Computed values

Compound  Space group  Functional  Result
BaIn2Bi2  P63/mmc  r²SCAN+rVV10  electrons per atom (filled shells, Ba 5p) 6.0; band centre from the Fermi level (filled shells, Ba 5p) -14.46 eV; electrons per atom (filled shells, In 5s) 1.2; band centre from the Fermi level (filled shells, In 5s) -5.81 eV; electrons per atom (filled shells, In 5p) 1.8; electrons per atom (filled shells, Bi 6s) 1.7
Ca4RhZn3  Pmm2  r²SCAN  electrons per atom (filled shells, Rh 4d) 9.1; band centre from the Fermi level (filled shells, Rh 4d) -1.82 eV; electrons per atom (filled shells, Zn 3d) 10; band centre from the Fermi level (filled shells, Zn 3d) -7.34 eV
tetragonal intermetallic Ba<sub>5</sub>Ag<sub>2</sub>Ga  I4/mcm  r²SCAN  electrons per atom (filled shells, Ba 5p) 6.0; band centre from the Fermi level (filled shells, Ba 5p) -14.57 eV; electrons per atom (filled shells, Ag 4d) 9.9; band centre from the Fermi level (filled shells, Ag 4d) -5.04 eV; electrons per atom (filled shells, Ga 4s) 1.7; band centre from the Fermi level (filled shells, Ga 4s) -5.43 eV
epsilon-FeSi  P213  r²SCAN  electrons per atom (filled shells, Fe 3d) 7.1; band centre from the Fermi level (filled shells, Fe 3d) -2.31 eV; electrons per atom (filled shells, Si 3p) 2.9; band centre from the Fermi level (filled shells, Si 3p) -5.08 eV
monoclinic NiAuSe<sub>4</sub> (nickel gold selenide)  P2/m  r²SCAN  electrons per atom (filled shells, Ni 3d) 8.6; band centre from the Fermi level (filled shells, Ni 3d) -2.74 eV; electrons per atom (filled shells, Au 5d) 9.3; band centre from the Fermi level (filled shells, Au 5d) -4.96 eV; electrons per atom (filled shells, Se 4p) 4.3; band centre from the Fermi level (filled shells, Se 4p) -3.60 eV
rhombohedral Cu<sub>2</sub>Cr<sub>3</sub>TiS<sub>8</sub> (copper chromium titanium sulfide)  R-3m  r²SCAN  electrons per atom (filled shells, Cu 3d) 9.6; band centre from the Fermi level (filled shells, Cu 3d) -2.19 eV; electrons per atom (filled shells, Cr 3d) 4.7; band centre from the Fermi level (filled shells, Cr 3d) -2.32 eV; electrons per atom (filled shells, Ti 3d) 2.6; band centre from the Fermi level (filled shells, Ti 3d) -3.23 eV
GeV(BO3)2  R-3  r²SCAN+U  electrons per atom (filled shells, Ge 4s) 0.6; band centre from the valence band top (filled shells, Ge 4s) -11.46 eV; electrons per atom (filled shells, Ge 4p) 1.0; band centre from the valence band top (filled shells, Ge 4p) -8.48 eV; electrons per atom (filled shells, V 3d) 3.4; band centre from the valence band top (filled shells, V 3d) -0.78 eV
Ir2AgGa2  P4/mbm  r²SCAN  electrons per atom (filled shells, Ga 4p) 2.2; band centre from the Fermi level (filled shells, Ga 4p) -4.10 eV
orthorhombic intermetallic La<sub>3</sub>Ir<sub>2</sub>Pd<sub>2</sub>Sn<sub>4</sub>  Immm  r²SCAN  electrons per atom (filled shells, La 5d) 2.0; band centre from the Fermi level (filled shells, La 5d) -2.30 eV; electrons per atom (filled shells, La 4f) 0.2; band centre from the Fermi level (filled shells, La 4f) -1.66 eV; electrons per atom (filled shells, Ir 5d) 8.1; band centre from the Fermi level (filled shells, Ir 5d) -2.75 eV
cubic intermetallic Y<sub>4</sub>CoAl  F-43m  r²SCAN  electrons per atom (filled shells, Y 4d) 2.1; band centre from the Fermi level (filled shells, Y 4d) -1.37 eV; electrons per atom (filled shells, Co 3d) 8.0; band centre from the Fermi level (filled shells, Co 3d) -1.49 eV; electrons per atom (filled shells, Al 3p) 2.4; band centre from the Fermi level (filled shells, Al 3p) -2.13 eV
wurtz-stannite MgCu<sub>2</sub>SiS<sub>4</sub>  -  r²SCAN  electrons per atom (filled shells, Cu 3d) 9.8; band centre from the valence band top (filled shells, Cu 3d) -1.66 eV; electrons per atom (filled shells, Si 3p) 2.2; electrons per atom (filled shells, S 3p) 4.9; band centre from the valence band top (filled shells, S 3p) -4.16 eV
Ag3SbI2Cl6  C2/m  r²SCAN+rVV10  electrons per atom (filled shells, Ag 4d) 9.9; band centre from the valence band top (filled shells, Ag 4d) -2.54 eV; electrons per atom (filled shells, Sb 5s) 1.3; band centre from the valence band top (filled shells, Sb 5s) -10.72 eV; electrons per atom (filled shells, Sb 5p) 2.2; electrons per atom (filled shells, I 5p) 5.4
tetragonal intermetallic ZrPd<sub>5</sub>In<sub>4</sub>  P4/mmm  r²SCAN  electrons per atom (filled shells, Zr 4d) 2.8; band centre from the Fermi level (filled shells, Zr 4d) -3.00 eV; electrons per atom (filled shells, Pd 4d) 9.3; band centre from the Fermi level (filled shells, Pd 4d) -3.45 eV; electrons per atom (filled shells, In 5s) 1.0; band centre from the Fermi level (filled shells, In 5s) -6.52 eV
monoclinic In<sub>6</sub>BrCl<sub>5</sub>  C2/m  r²SCAN+rVV10  electrons per atom (filled shells, In 5s) 1.8; band centre from the valence band top (filled shells, In 5s) -3.32 eV; electrons per atom (filled shells, In 5p) 0.9; electrons per atom (filled shells, Br 4p) 5.3; band centre from the valence band top (filled shells, Br 4p) -3.36 eV; electrons per atom (filled shells, Cl 3p) 5.4
cubic NaGdFeH<sub>6</sub> (sodium gadolinium iron hydride)  F-43m  r²SCAN  electrons per atom (filled shells, Gd 5d) 1.9; band centre from the valence band top (filled shells, Gd 5d) -3.00 eV; electrons per atom (filled shells, Gd 4f) 7.1; band centre from the valence band top (filled shells, Gd 4f) -4.33 eV; electrons per atom (filled shells, Fe 3d) 7.1; band centre from the valence band top (filled shells, Fe 3d) -0.67 eV
orthorhombic intermetallic YNiGaAl<sub>3</sub>  Cmcm  r²SCAN  electrons per atom (filled shells, Ga 4p) 2.2; band centre from the Fermi level (filled shells, Ga 4p) -3.57 eV; electrons per atom (filled shells, Al 3p) 2.1; band centre from the Fermi level (filled shells, Al 3p) -3.51 eV